Computed values

Within CHGNet 0.3.0 (machine-learned potential), MoTiGe2Si2 (Amm2) is found to have a volume of the unit cell (12 atoms) of 179.3 Å³.
Al4Pt2RhRu (P4mm) was studied in r²SCAN, where its volume of the conventional unit cell equals 110.2 Å³ and its number of atoms in the cell equals 8.
Within MACE-MPA-0 (machine-learned potential), Ti2LuLaO6 (P4/mmm) is found to have a unit-cell volume (10 atoms) of 119.3 Å³.
Within HSE06, Ni3Nb (Pm-3n) is found to have a unit cell volume of 97.54 Å³ and a number of formula units Z of 2.
Within r²SCAN, InGaBi2 (I-42d) is found to have a cell volume of 562.4 Å³ and a number of formula units Z of 4.
Within vdW-DF3-opt1, beta-HgS is found to have a unit cell volume of 207.1 Å³ and a number of formula units Z of 4.
Within r²SCAN, anticotunnite Na2S is found to have a cell volume V (12 atoms) of 250.6 Å³.
C2ZnN2S2 (P2_1/c) was studied in HSE06+D3(BJ), where its unit cell volume (14 atoms) equals 244.3 Å³.